First-principles data

| Compound | Space group | Functional | Highest polar longitudinal frequency [cm-1] |
|---|---|---|---|
| orthorhombic CsHoSiS4 | P212121, #19 | r²SCAN and r²SCAN+rVV10 | 589 |
| monoclinic Li2TeS3 | P21/c, #14 | r2SCAN meta-GGA | 389 |
| rhombohedral Y2(SO4)3 | R-3c, #167 | r2SCAN meta-GGA | 1273 |
| CsSmCdSe3 | Cmcm | r²SCAN and r²SCAN+rVV10 | 216 |
| Li2SnSe3 | Cc | r²SCAN and r²SCAN+rVV10 | 398 |
| rhombohedral K4BeAs2 | R-3m, #166 | r²SCAN and r²SCAN+rVV10 | 810 |
| orthorhombic GdTi2O5 | Pbam, #55 | r²SCAN+U and HSE06 | 845 |
| trigonal Ba3Si6O9N4 | P3, #143 | r2SCAN meta-GGA | 1105 |